DFT results

r²SCAN+rVV10 gives RbCaBiCl6 (space group P-31c) a cell volume per atom of 33.1 Å³/atom.
r²SCAN gives the 193Ir Mössbauer spectrum of Ir2CrGe (space group I4/mmm) an iridium isomer shift referenced to metallic iridium of -0.33 mm/s.
r²SCAN+rVV10 gives CaCu2Sn2Te4 (space group I-4m2, tetragonal) a cell volume per atom of 28.3 Å³/atom.
r²SCAN predicts that Mg3MoN3 (space group Cmcm, orthorhombic) (for T = 300 K) has a κ_lat of 9.4 W/mK, a κ_L (isotopically pure) of 9.7 W/mK, a lattice thermal conductivity κ_L for 100 nm grains of 5.5 W/mK, a thermal diffusivity α (lattice only) of 3.5 mm²/s, a constant-volume heat capacity of 2.67 MJ/(m³ K) and a heat-capacity-weighted anharmonic linewidth-to-frequency ratio in percent of 1.6.